With DFT (PBEsol), we obtain for MgZrNi2 (Immm) a unit cell volume (8 atoms) of 117.7 Å³. With r2SCAN+rVV10, we obtain for KPbBr<sub>3</sub> (R-3, No. 148) a unit cell volume (hexagonal axes, 30 atoms) of 1135 Å³. With r2SCAN-L, we obtain for Zr3Ti3Pb2 (P-6m2) a unit cell volume of 167.2 Å³, a number of formula units Z of 1 and a volume per atom of 20.90 Å³. With optB88-vdW, we obtain for Cd<sub>2</sub>Zn<sub>2</sub>S<sub>3</sub>Se (Cmm2, No. 35) a unit cell volume (16 atoms) of 374.6 Å³. With DFT (PBE), we obtain for Sr₂ZrIrO₆ (P4/mmm) a unit cell volume (Z = 1) of 136.5 Å³. With rVV10, we obtain for TiMo<sub>3</sub>S<sub>5</sub>Te<sub>3</sub> (P3m1, No. 156) a unit cell volume (12 atoms) of 258.1 Å³ and a volume per atom of 21.51 Å³. With r2SCAN+rVV10, we obtain for K<sub>2</sub>AgCu<sub>2</sub>Cl<sub>6</sub> (C2/m, No. 12) a unit cell volume (Z = 2) of 554.8 Å³ and a volume per atom of 25.22 Å³. With DFT (PBE), we obtain for Cu<sub>2</sub>CoSnS<sub>4</sub> (C2, No. 5) a unit cell volume of 315.5 Å³, a number of atoms in the cell of 16 and a volume per atom of 19.72 Å³. With DFT (r2SCAN), we obtain for RbSbP<sub>2</sub>Se<sub>6</sub> (P2<sub>1</sub>, No. 4) a unit cell volume (20 atoms) of 600.8 Å³. Calculations on cubic AlPt<sub>3</sub> with DFT (r2SCAN) yield a unit cell volume (4 atoms) of 58.83 Å³. Calculations on GeTe (Cmcm, No. 63) with HSE06+D3(BJ) yield a unit cell volume (Z = 4) of 231.3 Å³ and a volume per atom of 28.91 Å³. Calculations on ferroelectric LiNbO<sub>3</sub> with DFT (PBEsol) yield a unit cell volume (hexagonal axes, 30 atoms) of 315.2 Å³. Calculations on cubic CsGeI<sub>3</sub> (Pm-3m, No. 221) with DFT-LDA (remark: doubtful: differences from other cells or methods may come from unequal k-meshes, smearings or other settings) yield a unit cell volume of 196.6 Å³, a number of atoms in the cell of 5 and a volume per atom of 39.31 Å³. Calculations on RuRh (R-3m, No. 166) with MACE-MPA-0 (machine-learned potential) yield a unit cell volume (hexagonal axes, Z = 3) of 84.40 Å³. Calculations on LuSe<sub>2</sub> (P4/nmm, No. 129) with vdW-DF-cx yield a unit cell volume of 128.5 Å³, a number of formula units Z of 2 and a volume per atom of 21.42 Å³. With PET-OMAD-S (machine-learned potential), we obtain for Cd<sub>6</sub>SSe<sub>2</sub>Te<sub>3</sub> (P3m1, No. 156) a unit cell volume (Z = 1) of 366.1 Å³. With DFT (PBE), we obtain for PdFe<sub>2</sub> (I4/mmm, No. 139) a unit cell volume (Z = 2) of 79.50 Å³. With r2SCAN+rVV10, we obtain for CdAu2GeTe4 (I-4) a unit cell volume (Z = 2) of 496.6 Å³ and a volume per atom of 31.04 Å³. Calculations on Rh<sub>6</sub>Zn<sub>2</sub>B (Fm-3m, No. 225) with DFT (r2SCAN) yield a unit cell volume of 476.3 Å³ and a number of formula units Z of 4. With hybrid DFT (HSE06), we obtain for Mg<sub>2</sub>SnO<sub>4</sub> (Pbam, No. 55) a unit cell volume of 154.8 Å³ and a number of atoms in the cell of 14. Calculations on Y<sub>5</sub>P (C2/m, No. 12) with PET-MAD-S 1.6 (machine-learned potential) yield a unit cell volume of 374.2 Å³ and a number of formula units Z of 2. Calculations on Nb<sub>2</sub>CS MAX phase with DFT (r2SCAN) yield a unit cell volume of 110.5 Å³ and a number of atoms in the cell of 8. Calculations on Ga3PSb2 (Imm2) with DFT-LDA yield a unit cell volume (12 atoms) of 298.4 Å³ and a volume per atom of 24.87 Å³. Calculations on HfPd<sub>4</sub>Zn<sub>2</sub>Sn (P4/mmm, No. 123) with DFT (r2SCAN) yield a unit cell volume (8 atoms) of 128.0 Å³.